crystal, theory, result
Pnma BaCu2S2(001) on R-3m Ba2PCl(0001), r²SCAN+rVV10, shortest distance across 2.32 Å
Immm V3B4(001) on Pnma GdScO3(001), r²SCAN+rVV10, shortest distance across 1.82 Å; interface dipole 1.21 eV
tetragonal iron platinum (101)/tetragonal iron(II) fluoride (101) interface, r²SCAN+rVV10, shortest distance across 2.12 Å; interface dipole 0.433 eV
hexagonal magnesium diboride (10-10)/monoclinic CuNbO3 (110) interface, r²SCAN+rVV10, shortest distance across 1.35 Å; interface dipole -1.00 eV
I41md TaAs(103) on Fm-3m CaF2(111), r²SCAN+rVV10, shortest distance across 2.07 Å; interface dipole 1.35 eV
P63/mmc Ru(10-10) on Cmc21 Bi2GeO5(110), r²SCAN+rVV10, shortest distance across 2.05 Å; interface dipole 1.50 eV
Pnma TiSi(210) on P2/c ZnWO4(010), r²SCAN+rVV10, shortest distance across 2.01 Å; interface dipole 0.33 eV
Im-3m W(110) on P42/mnm ZnF2(110), r²SCAN+rVV10, shortest distance across 2.29 Å; interface dipole -0.831 eV
tetragonal tin (110)/orthorhombic Cu2MgSiSe4 (010) interface, r²SCAN+rVV10, shortest distance across 2.61 Å; interface dipole 0.09 eV
trigonal platinum diselenide (0001)/monoclinic niobium pentoxide (001) interface, r²SCAN+rVV10, shortest distance across 2.87 Å; interface dipole -0.276 eV
cubic molybdenum (100)/rhombohedral alumina (01-12) interface, r²SCAN+rVV10, shortest distance across 2.19 Å; interface dipole 0.593 eV
cubic ZrIr3 (100)/cubic strontium titanate (100) interface, r²SCAN+rVV10, shortest distance across 2.10 Å; interface dipole 0.720 eV
hexagonal zirconium (0001)/monoclinic lanthanum tantalate (100) interface, r²SCAN+rVV10, shortest distance across 2.15 Å; interface dipole 2.06 eV
cubic calcium telluride (100)/trigonal silica (01-11) interface, r²SCAN+rVV10, shortest distance across 2.11 Å
orthorhombic nickel monosilicide (001)/cubic calcium selenide (100) interface, r²SCAN+rVV10, shortest distance across 2.40 Å; interface dipole 1.45 eV
P63/mmc Ru(0001) on Pnma LaCrO3(110), r²SCAN+rVV10, shortest distance across 2.00 Å; interface dipole 1.06 eV